Crystal  Symmetry  Functional  Result
tetragonal AGS  P-4m2  PET-OMAD-S (machine-learned potential)  unit cell volume 83.70 Å³; number of atoms in the cell 4
hexagonal NbWCo6  P-6m2  PET-OMat-S (machine-learned potential)  unit cell volume 94.25 Å³; number of formula units Z 1; volume per atom 11.78 Å³
diamond cubic elemental silicon  -  MACE-MPA-0 (machine-learned potential)  unit cell volume (8 atoms) 163.4 Å³; volume per atom 20.43 Å³
hexagonal TlBi2  P6/mmm  DFT (PBEsol)  unit cell volume (3 atoms) 91.80 Å³